DFT results

At the r²SCAN level, Zr₁₂CuIn₃ (space group P4/mmm) shows a bulk modulus of 100 GPa. According to HSE, Be₃GaAlSi₆O₁₈ (space group P3̄1c) has a computed least direct gap of 7.03 eV. At the r2SCAN with HSE06 band edges level, a N dopant on an O site (NO) in SrSnO₃ (space group Imma) (site 8g at 0.25 0.04 0.25) (remark: The perfect crystal gains by a distortion that a defect or a carrier set off in another calculation, so it is probably unstable at 0 K, and these numbers are for the undistorted form) shows a zero phonon line (hole capture at charge -1) of 2.33 eV, a relaxation energy (hole capture at charge -1) of 1.01 eV, a mean phonon energy (hole capture at charge -1) of 47 meV, a lower bound on the Huang Rhys factor (hole capture at charge -1) of 21.3, a classical barrier to nonradiative capture (hole capture at charge -1) of 0.43 eV and an emission peak if radiative (hole capture at charge -1) of 1.32 eV. At the r²SCAN level, Co₈₃Nb₁₂Ta₅ glass (remark: a learned potential made the glass; some cells are partly ordered) shows a density of 9.53 g/cm³.